At the PET-OMat-S (machine-learned potential) level, BiIn3Te4 in I4/mmm, tetragonal shows a volume of the unit cell (16 atoms) of 524.7 Å³.

At the DFT-r2SCAN level, Al2In5As5Sb2 in R3m, rhombohedral shows a unit cell volume (hexagonal axes, 42 atoms) of 1205 Å³.

At the PET-OMAD-S (machine-learned potential) level, ZrBaN2 in R-3m, rhombohedral shows a unit cell volume (hexagonal axes) of 186.7 Å³ and a number of atoms in the cell of 12.

According to DFT-r2SCAN, gallium chloride in C2/m, monoclinic has a unit cell volume of 497.1 Å³, a number of formula units Z of 4 and a volume per atom of 31.07 Å³.